{"compound": "Fm3̄m CaF₂ (111)/P4₂/mnm SnO₂ (100)", "method": "r2SCAN+rVV10", "work of separation W_sep [J m⁻²]": 1.15, "shortest film–substrate distance [angstrom]": 2.05, "interfacial dipole [eV]": -1.22}
{"compound": "Fd3̄m Lu₂Ti₂O₇ (100)/Fm3̄m SrPo (100)", "method": "r2SCAN+rVV10", "work of separation W_sep [J m⁻²]": 0.702, "shortest film–substrate distance [angstrom]": 2.30, "interfacial dipole [eV]": 0.0612}
{"compound": "R-3m Sr2NI(0001) on I41/a SrWO4(112)", "method": "r2SCAN+rVV10", "work of separation W_sep [J m⁻²]": 0.24, "shortest film–substrate distance [angstrom]": 3.34, "interfacial dipole [eV]": -0.24}
{"compound": "Pnma BaCu₂S₂ (100)/I4₁/amd Mg₂NF (100)", "method": "r2SCAN+rVV10", "work of separation W_sep [J m⁻²]": 1.51, "shortest film–substrate distance [angstrom]": 1.95, "interfacial dipole [eV]": 1.37}
{"compound": "Pm3̄m HoMg (100)/I4/mmm BaO₂ (001)", "method": "r2SCAN+rVV10", "remark": "this method failed a lab check: work of separation", "work of separation W_sep [J m⁻²]": 7.35}
{"compound": "Fm3̄m Au (111)/Pnma GdAlO₃ (100), lattice match 3", "method": "r2SCAN+rVV10", "remark": "this method failed a lab check: work of separation", "work of separation W_sep [J m⁻²]": 1.04}
{"compound": "I4/mmm Y2BiO2(101) on Ia-3 Y2O3(110)", "method": "r2SCAN+rVV10", "remark": "this method failed a lab check: work of separation", "work of separation W_sep [J m⁻²]": 1.76}
{"compound": "Pnnm InS(101) on I-42d CuAlS2(101), fit 2", "method": "r2SCAN+rVV10", "work of separation W_sep [J m⁻²]": 0.517, "shortest film–substrate distance [angstrom]": 2.29, "interfacial dipole [eV]": -0.462}
{"compound": "Fm3̄m NaF (100)/I4/mmm Sr₄As₂O (001)", "method": "r2SCAN+rVV10", "work of separation W_sep [J m⁻²]": 0.460, "shortest film–substrate distance [angstrom]": 2.53, "interfacial dipole [eV]": -1.04}
{"compound": "R3̄m Bi₂Se₃ (0001)/I4̄2d AgInSe₂ (110)", "method": "r2SCAN+rVV10", "work of separation W_sep [J m⁻²]": 0.207, "shortest film–substrate distance [angstrom]": 3.28, "interfacial dipole [eV]": -0.0673}
{"compound": "Cmc2₁ Si₂N₂O (110)/P3̄1m BaSb₂O₆ (101̄1)", "method": "r2SCAN+rVV10", "work of separation W_sep [J m⁻²]": 1.71, "shortest film–substrate distance [angstrom]": 1.70, "interfacial dipole [eV]": 1.38}
{"compound": "film of Ir (111) on Sc₂Si₂O₇ (110)", "method": "r2SCAN+rVV10", "remark": "this method failed a lab check: a work of adhesion's change between two substrates", "work of separation W_sep [J m⁻²]": 0.950, "Wad (capped at 2γ_metal) [J m⁻²]": 0.947, "wetting angle [deg]": 132}